Simulation summary

When SnGaAu5 (P4/mmm) is calculated with HSE, the calculated energy gap is 0.00 eV.